First-principles data

1. AuHfTiW (P4/nmm, #129): DFT-r2SCAN formation enthalpy -0.15 eV atom⁻¹
2. V2O5(001)/K3Bi(0001) interface: r²SCAN+rVV10 work of separation per unit area 2.00 J m⁻², shortest interfacial contact distance 2.55 Å, interface dipole potential step ΔV 4.84 eV
3. Cu2HgSe4Sn (Pmn2_1, #31): r²SCAN+rVV10 (remark: may be too low, without LO-TO splitting) maximum phonon wavenumber 238 1/cm
4. zinc-blende boron nitride, vacancy-assisted diffusion of substitutional P on N sites, charge state +1: DFT-r2SCAN Em (3D) 7.27 eV, highest transition state energy for dopant hopping 4.98 eV
5. Pmmn TaNi3(010) on F-43m BAs(110): r²SCAN+rVV10 shortest interfacial contact distance 1.91 Å, interface dipole potential step ΔV -0.372 eV
6. C7H8FNO2S (P2_1/c, #14): r²SCAN+rVV10 minimum H–N interatomic distance 1.02 Å, minimum C–H interatomic distance 1.08 Å, minimum C–F interatomic distance 1.35 Å, nearest-neighbour C–C distance 1.38 Å, minimum O–S interatomic distance 1.44 Å
7. Ag6CoF12(0001) slab (R-3, #148), top layer 3 F, then 3 F and 3 Ag: DFT-r2SCAN local magnetic moment of the topmost Ag atoms 0.29 Bohr magnetons
8. Ge2S4SnTe2 (Cm, #8): DFT-r2SCAN (remark: doubtful: it includes the strain energy of another functional's geometry) formation enthalpy -0.17 eV atom⁻¹